Calculated properties

Calculations on Pb3O2(SO4) (space group Cmcm) with r2SCAN+rVV10 yield an electrons per atom (filled shells, Pb 6s) of 1.8, a band centre from the valence band top (filled shells, Pb 6s) of -5.71 eV, an electrons per atom (filled shells, Pb 6p) of 1.0, a band centre from the valence band top (filled shells, Pb 6p) of -2.97 eV, an electrons per atom (filled shells, S 3p) of 1.2 and a band centre from the valence band top (filled shells, S 3p) of -7.06 eV.